When CdO₂Rb₂ [C2/c] is calculated with DFT-r2SCAN, the unit-cell volume (Z = 4) is 429.4 Å³.
When α-Cd₃P₂ is calculated with DFT-PBEsol, the unit-cell volume (Z = 8) is 929.7 Å³.
We ran DFT-r2SCAN on ordered ZnSn₀.₅Si₀.₅P₂ [I4̄] and found that its unit-cell volume is 331.2 Å³, its number of atoms in the cell is 16 and its volume per atom is 20.70 Å³.
We ran DFT-r2SCAN on NaMn2SbO6 [C2/m] and found that its unit-cell volume (20 atoms) is 269.6 Å³ and its volume per atom is 13.48 Å³.
We ran DFT-r2SCAN on Ru₇Ta [P6̄m2] and found that its unit-cell volume is 112.1 Å³ and its number of formula units Z is 1.
We ran DFT-PBEsol on AlO₃Sc [Pmc2₁] and found that its unit-cell volume is 100.2 Å³ and its number of atoms in the cell is 10.
We ran r2SCAN+rVV10 on Al₄As₄MgTe [Cmc2₁] and found that its unit-cell volume (Z = 4) is 977.6 Å³.
We ran DFT-r2SCAN on MgSe₄Y₂ spinel and found that its unit-cell volume (56 atoms) is 1575 Å³.